HSE predicts that BiSc2Y2Te3 (Cmmm) has a volume of the unit cell (16 atoms) of 442.7 Å³.
GGA-PBE predicts that Nb2Ir2GaGe (P-4m2) has a volume of the unit cell of 109.7 Å³ and a number of formula units Z of 1.
WC gives beta-Ge3N4 (P63/m) a volume of the unit cell (14 atoms) of 177.2 Å³.
MACE-MPA-0 (machine-learned potential) gives Pt3Nb (Pm-3m) a volume of the unit cell (Z = 1) of 63.92 Å³.
GGA-PBEsol predicts that Ru3Ta2Ti (P4/mmm) has a volume of the unit cell (6 atoms) of 90.07 Å³ and a volume per atom of 15.01 Å³.
r2SCAN+U+rVV10 gives double perovskite TiZnGd2O6 a volume of the unit cell of 231.0 Å³, a number of atoms in the cell of 20 and a volume per atom of 11.55 Å³.
DFT-LDA gives beta-InSe a volume of the unit cell of 227.5 Å³ and a number of formula units Z of 4.
rVV10 predicts that YFI2 (P63/mmc) has a volume of the unit cell (Z = 2) of 226.8 Å³.
r²SCAN gives Cu4SiS5 (I-4) a volume of the unit cell of 348.2 Å³ and a number of atoms in the cell of 20.
r²SCAN predicts that Pd2RuZr6 (I4/mcm) has a volume of the unit cell of 722.5 Å³ and a number of atoms in the cell of 36.
GGA-PBEsol gives SrAuSi3 (I4mm) a volume of the unit cell of 189.7 Å³, a number of atoms in the cell of 10 and a volume per atom of 18.97 Å³.
r²SCAN gives Rh (P-62m) a volume of the unit cell of 236.3 Å³ and a number of atoms in the cell of 16.
GGA-PBE gives NbLiCs2S4 (P-1) a volume of the unit cell (Z = 2) of 521.3 Å³.
GGA-PBEsol predicts that Sr4As2N (I4/mmm) has a volume of the unit cell (14 atoms) of 383.5 Å³ and a volume per atom of 27.39 Å³.
r²SCAN predicts that K2NaSbO4 (P2/c) has a volume of the unit cell of 236.6 Å³, a number of atoms in the cell of 16 and a volume per atom of 14.79 Å³.
GGA-PBEsol gives Ag2Te3S (Cc) a volume of the unit cell (24 atoms) of 572.8 Å³.
r²SCAN predicts that SnHfMg4O8 (P2/m) has a volume of the unit cell of 155.9 Å³ and a number of formula units Z of 1.
PET-OMAD-S (machine-learned potential) predicts that Ga3AlS4Te2 (Cm) has a volume of the unit cell (20 atoms) of 501.5 Å³ and a volume per atom of 25.08 Å³.
r²SCAN predicts that Ga3Na4N3 (P3m1) has a volume of the unit cell (Z = 2) of 369.0 Å³ and a volume per atom of 18.45 Å³.
mBEEF gives B2 NiTi (Pm-3m) a volume of the unit cell of 26.45 Å³ and a number of formula units Z of 1.
GGA-PBE predicts that CdLiPO4 (I-4) has a volume of the unit cell (14 atoms) of 192.8 Å³.
HSE gives Al5Co2Ta (P2/m) a volume of the unit cell of 111.7 Å³ and a number of formula units Z of 1.
MACE-MPA-0 (machine-learned potential) gives K3MgZn2As3O12 (C2) a volume of the unit cell of 761.4 Å³, a number of atoms in the cell of 42 and a volume per atom of 18.13 Å³.
PET-OMAD-S (machine-learned potential) gives Cd4Pd2Y3 (C2/m) (remark: doubtful: it relaxed to a cell whose proportions differ from the given one's by over 8%) a volume of the unit cell of 396.2 Å³ and a number of formula units Z of 2.